{"formula": "Pb2SBr2", "sg": "Cmcm", "case": "sheet, layer number N = 1", "xc": "HSE06", "calculated bandgap [eV]": 2.83}
{"formula": "C12H13N5O5", "sg": "P21", "xc": "HSE06", "calculated bandgap [eV]": 3.93}
{"formula": "BeSiP2", "sg": "Pna21", "xc": "HSE06", "calculated bandgap [eV]": 1.98}
{"formula": "Sr10Mg2Fe3Mo5O30", "sg": "P-1", "xc": "r2SCAN+U", "calculated bandgap [eV]": 0.56}